DFT results

r2SCAN predicts that titanium gallium oxide (TiGaO3) (space group No. 148) has a ρ_calc of 5.428 g/cm^3, a mean distance to the closest neighbouring atom of 1.936 Å, a unit-cell edge length a of 5.016 Å, a length of lattice vector c of 13.95 Å and an avg. NN distance at the Ga site (6 neighbors) of 2.002 Å. r²SCAN+rVV10 predicts that a-Ge0.25Sb0.41Te0.34 (remark: a learned potential made the glass) has a volumetric mass density of 5.868 g/cm^3, a tensile modulus of 29.732 GPa, an average CN of 3.033, an average distance between bonded atoms of 2.783 Å and an E_form of 0.087 eV per atom.